First-principles data

formula	space group	case	functional	remark	result
cubic Mo3Ga(111)/trigonal TiS2(0001) interface	-	-	r2SCAN+rVV10	this method failed a lab check: work of separation	work of separation 2.56 J/m²
AgIn2O6Sb	R3, no. 146	-	r²SCAN	-	m*_DOS (electrons) 0.20 m_0; effective density of states for electrons at T = 300 K 2.3e+18 per cm³; spacing of the two lowest CBs 4.70 eV; hole effective mass m_p* 5.4 m_0; hole density-of-states effective mass 19 m_0; VB effective density of states at 300 K 2e+21 per cm³
As2Hf3Si3Te	C2/m, no. 12	(001)-oriented surface, slab: large	r²SCAN	-	r²SCAN adsorption energy of H -0.32 eV; ΔE_OH* (r2SCAN) 0.19 eV; E_ads(H) − E_ads(OH) (r²SCAN) -0.51 eV
AgCdCuSiTe4	I-4, no. 82	tellurium vacancy (VTe)	r2SCAN+rVV10 with HSE06 band edges	-	number of unpaired spins in charge state 0 0.00; number of unpaired spins in charge state -1 1; number of unpaired spins in charge state -2 0.00
FeGa2Si	P63/mmc, no. 194	-	HISS	-	lowest zone-center optical phonon frequency (negative if imaginary) 107.2 1/cm
rhombohedral Bi3Se4(0001) contact to rhombohedral Bi2Se3(0001)	-	-	r2SCAN+rVV10 with HSE06 band edges	this method failed a lab check: a barrier's change between two metals on one substrate	φ_Bp 1.03 eV
BaSrGa2Si2	P-3m1	-	r²SCAN	-	mean interband ε″ (800–2500 nm) 8.3
CGeSi6	R3m, no. 160	-	r²SCAN	-	cell volume per atom 18.1 Å^3/atom
SrRhPdGa2	I-4m2	-	r²SCAN	-	interband part of Im ε(ω) at a photon energy of 3 eV 7.6; interband part of Im ε(ω) at a photon energy of 5 eV 4.5
KNa2RbSe2	P4mm, no. 99	-	r2SCAN+rVV10	-	formation energy relative to the convex hull 9 meV/atom; cohesive energy (E_coh) 2.87 eV per atom; crystallographic density D_x 3.09 g/cc
SrY5P2S4	P-3m1	-	r²SCAN	-	magnetic moment 0.00 μB/atom
Ag2Cl8NaPt	P2/m, no. 10	-	r2SCAN+rVV10	-	ħω_p 0.54 eV; rms band velocity at the Fermi level 1.35 ×10⁵ m/s; product of resistivity and mean free path 252 ×10⁻¹⁶ Ω m²; lowest free-carrier plasma energy 0.17 eV; maximum plasma frequency 0.80 eV; product of bulk resistivity and mean free path (ρ_0λ) along the optimal axis 130 ×10⁻¹⁶ Ω m²
BiSbTe3	P21/m	holes	HSE06 + SOC	-	thermopower at 600 K for a doping level of 1e+18 cm⁻³ -20 μV K⁻¹; thermopower at 600 K for a doping level of 1e+19 cm⁻³ 256 μV K⁻¹; thermopower at 600 K for a doping level of 1e+20 cm⁻³ 277 μV K⁻¹; thermopower at 600 K for a doping level of 1e+21 cm⁻³ 93 μV K⁻¹
MoW3	Fm-3m, no. 225	(100)-oriented surface, terminated by WMo over 2 W	r²SCAN	-	E_vac − E_F 3.95 eV
C17H15NNiO5S	P-1, no. 2	-	r2SCAN+rVV10	-	cell volume per atom 10.0 Å^3/atom
Sr2MgGa3Sn4	P-4m2	-	r²SCAN	-	4s-projected electron count per Ga site in the occupied bands 1.3; centroid of the occupied Ga 4s PDOS (E_F = 0) -6.59 eV; 4p-projected electron count per Ga site in the occupied bands 2.3; centroid of the occupied Ga 4p PDOS (E_F = 0) -3.79 eV; 5s-projected electron count per Sn site in the occupied bands 1.4; centroid of the occupied Sn 5s PDOS (E_F = 0) -7.44 eV